When ZnFeAuSe$_{3}$ (space group P1, #1) is calculated with r2SCAN+rVV10, the cell volume V is 1653 Å³ and the number of formula units Z is 12.
We ran DFT-r2SCAN on Ba$_{10}$Ni$_{5}$O$_{17}$ (space group Immm, #71) and found that its cell volume V is 1025 Å³ and its number of atoms in the cell is 64.
We ran r2SCAN+D3 on Nb (space group Im$\bar{3}$m, #229) and found that its cell volume V (2 atoms) is 35.36 Å³ and its volume per atom is 17.68 Å³.
When Hg$_{6}$STe$_{5}$ (space group P$\bar{4}$m2, #115) is calculated with DFT-r2SCAN, the cell volume V is 406.6 Å³ and the number of formula units Z is 1.
We ran DFT-r2SCAN on Li$_{2}$Ga$_{7}$ (space group Cm, #8) and found that its cell volume V (36 atoms) is 677.2 Å³ and its volume per atom is 18.81 Å³.
When Ba$_{7}$Nb(BO$_{3}$)$_{6}$ (space group R$\bar{3}$, #148) is calculated with DFT-r2SCAN, the cell volume V (hexagonal axes) is 1434 Å³ and the number of formula units Z is 3.
We ran DFT-r2SCAN on MgTiB4 (space group Immm) and found that its cell volume V is 107.6 Å³ and its number of formula units Z is 2.
We ran DFT-PBEsol on BaPdAlSi2 (space group I-4m2) and found that its cell volume V (Z = 2) is 195.1 Å³ and its volume per atom is 19.51 Å³.